Within r2SCAN+SOC, RhInBi (No. 216) is found to have a unit cell volume of 274.0 Å³, a number of atoms in the cell of 12 and a volume per atom of 22.83 Å³.

Within r2SCAN meta-GGA, RhAuNi2Ge2 (P4mm) is found to have a unit-cell volume (Z = 1) of 82.42 Å³ and a volume per atom of 13.74 Å³.

chalcopyrite zinc germanium arsenide was studied in PET-MAD-S 1.6 (machine-learned potential), where its unit cell volume (16 atoms) equals 361.7 Å³.

Within r2SCAN meta-GGA, ScNiPH (No. 187) is found to have a volume of the conventional unit cell of 45.16 Å³ and a number of formula units Z of 1.

HfZrNbN₃ (No. 164) was studied in PET-OMat-S (machine-learned potential), where its unit cell volume equals 139.3 Å³, its number of atoms in the cell equals 12 and its volume per atom equals 11.60 Å³.

Within r2SCAN meta-GGA, CaZrP₂ (No. 166) is found to have a unit cell volume (hexagonal axes) of 255.6 Å³ and a number of formula units Z of 3.

Ag₃Zr₂F₁₄ (No. 12) was studied in r2SCAN meta-GGA, where its volume of the unit cell (38 atoms) equals 576.1 Å³.

ZrRuP (zirconium ruthenium phosphide) (No. 62) was studied in r2SCAN meta-GGA, where its volume of the unit cell equals 183.1 Å³ and its number of atoms in the cell equals 12.